Calculations on SrLaGa in Pnma with r2SCAN yield a C44 of 21.1 GPa, a C55 of 23.1 GPa and a C66 of 24.6 GPa.
Calculations on C6H12N2O4Pd in P-1 with r²SCAN+rVV10 yield a C24 of -1.3 GPa, a C25 of 0.8 GPa, a C26 of -3.9 GPa, a C34 of -9.8 GPa, a C35 of 0.3 GPa and a C36 of 2.7 GPa.
Calculations on MgPtIn4 in I4/mcm with r2SCAN yield a C11 of 117 GPa, a C12 of 40.3 GPa, a C13 of 52.5 GPa, a C33 of 126 GPa, a C44 of 20.8 GPa and a C66 of 35.2 GPa.
With r2SCAN, we obtain for CrMn2Ir in P4/mmm a C11 of 269 GPa, a C12 of 59.5 GPa, a C13 of 133 GPa, a C33 of 202 GPa, a C44 of 137 GPa and a C66 of 88.0 GPa.